Simulation summary

YAg2Zn4 in I4/mmm by DFT-r2SCAN => shear modulus 24.0 GPa, Young's modulus 66.4 GPa, Poisson ratio 0.38, density 7.86 g/cm³, hydrostatic bulk modulus 94.0 GPa, universal anisotropy index 6.2
Ni2ZrGe in P63/mmc by DFT-r2SCAN => shear modulus 85.4 GPa, Young's modulus 221 GPa, Poisson ratio 0.29, density 8.20 g/cm³, hydrostatic bulk modulus 175 GPa, universal anisotropy index 0.03
LaOSe in I41/acd by DFT-r2SCAN => shear modulus 41 GPa, Young's modulus 107 GPa
Ba4CrNb3O12 in Im-3m by r2SCAN+U => shear modulus 99.1 GPa, Young's modulus 250 GPa, Poisson ratio 0.26, density 6.60 g/cm³, hydrostatic bulk modulus 176 GPa, universal anisotropy index 0.00
CaLaPt4Sn2 in P-6m2 by DFT-r2SCAN => shear modulus 38.4 GPa, Young's modulus 102 GPa, Poisson ratio 0.32, density 11.7 g/cm³, hydrostatic bulk modulus 89.4 GPa, universal anisotropy index 0.31
Zr4C2SbAs in P-6m2 by DFT-r2SCAN => shear modulus 63.6 GPa, Young's modulus 168 GPa, Poisson ratio 0.32, density 7.05 g/cm³, hydrostatic bulk modulus 153 GPa, universal anisotropy index 1.8
Ta4InGeC2 in P-6m2 by DFT-r2SCAN => shear modulus 96.8 GPa, Young's modulus 250 GPa, Poisson ratio 0.29, density 13.1 g/cm³, hydrostatic bulk modulus 201 GPa, universal anisotropy index 0.79
CrSb(PO4)2 in P21/m by r2SCAN+U => shear modulus 36.3 GPa, Young's modulus 91.2 GPa, Poisson ratio 0.25, density 3.99 g/cm³, hydrostatic bulk modulus 59.1 GPa, universal anisotropy index 1.4
La2PSe in R-3m by DFT-r2SCAN => shear modulus 42 GPa, Young's modulus 107 GPa
Y2MnGa8 in P4/mmm by DFT-r2SCAN => shear modulus 47.5 GPa, Young's modulus 117 GPa, Poisson ratio 0.23, density 6.46 g/cm³, hydrostatic bulk modulus 73.0 GPa, universal anisotropy index 0.14
TaPt8 in I4/mmm by DFT-r2SCAN => shear modulus 89 GPa, Young's modulus 240 GPa
Zr6CuAs2 in P-62m by DFT-r2SCAN => shear modulus 71.3 GPa, Young's modulus 180 GPa, Poisson ratio 0.26, density 7.10 g/cm³, hydrostatic bulk modulus 127 GPa, universal anisotropy index 0.08
Bi6O8Te in R-3 by DFT-r2SCAN => shear modulus 18 GPa, Young's modulus 41 GPa
CeAg3F7 in Cm by DFT-r2SCAN => shear modulus 9.2 GPa, Young's modulus 25.9 GPa, Poisson ratio 0.40, density 5.56 g/cm³, hydrostatic bulk modulus 37.6 GPa, universal anisotropy index 3.3
MgHfRh2 in P4/mmm by DFT-r2SCAN => shear modulus 72.4 GPa, Young's modulus 188 GPa, Poisson ratio 0.30, density 10.6 g/cm³, hydrostatic bulk modulus 152 GPa, universal anisotropy index 0.18
Hf7SiO16 in F-43m by DFT-r2SCAN => shear modulus 71 GPa, Young's modulus 193 GPa
V6FeSn in Pm-3 by DFT-r2SCAN => shear modulus 78 GPa
SrPd2Al3 in Cmcm by DFT-r2SCAN => shear modulus 41.7 GPa, Young's modulus 108 GPa, Poisson ratio 0.30, density 5.43 g/cm³, hydrostatic bulk modulus 85.4 GPa, universal anisotropy index 0.67
EuBi2 in I4_1/amd by r2SCAN+rVV10 => shear modulus 24.1 GPa, Young's modulus 61.1 GPa, Poisson ratio 0.27, density 10.1 g/cm³, hydrostatic bulk modulus 43.5 GPa, universal anisotropy index 0.43
BaRh6Ge3Si in P-6m2 by DFT-r2SCAN => shear modulus 80.0 GPa, Young's modulus 208 GPa, Poisson ratio 0.30, density 9.55 g/cm³, hydrostatic bulk modulus 174 GPa, universal anisotropy index 0.18
BaLa2H7 in I4/mmm by DFT-r2SCAN => shear modulus 33 GPa, Young's modulus 82 GPa
rhombohedral bismuth ferrite in R3c by DFT-r2SCAN => shear modulus 37 GPa, Young's modulus 99 GPa
CdAl4As4S in R3m by r2SCAN+rVV10 => shear modulus 37 GPa, Young's modulus 96 GPa
ScPd9Bi2 in P4/mmm by DFT-r2SCAN => shear modulus 49.4 GPa, Young's modulus 133 GPa, Poisson ratio 0.35, density 11.8 g/cm³, hydrostatic bulk modulus 147 GPa, universal anisotropy index 0.14